With r2SCAN meta-GGA, we obtain for BaGeSi3O9 (P-6c2) an incompressibility of 136 GPa. With r2SCAN+U, we obtain for IrAlCoO₆ (P3̄1c, trigonal) a first-neighbor distance r(Al–O) of 1.88 Å, a first-neighbor distance r(Ir–O) of 1.91 Å and a first-neighbor distance r(Co–O) of 2.06 Å. Calculations on BaSrZn2 (R3m) with WC yield an average volume per atom of 34 Å3/atom. With r2SCAN meta-GGA, we obtain for the (001) surface of TcTa₂B₂ (Pmmn, orthorhombic) (remark: on (001), next to Tc) a r²SCAN barrier height ΔE‡ for dissociating adsorbed N₂ of 1.18 eV, a TS energy for N₂ bond scission calculated with the r2SCAN meta-GGA of -0.68 eV and an energy of dissociatively adsorbed N₂ with adjacent fragments, using the r²SCAN functional of -1.73 eV.